Within PET-MAD-S 1.6 (machine-learned potential), CsLiZrF₆ (space group P312) (+3% (0001) biaxial strain) is found to have an E(ε) − E(0) of 4.935 meV/atom and an avg. in-plane stress (+ = tension) of 1.377 GPa.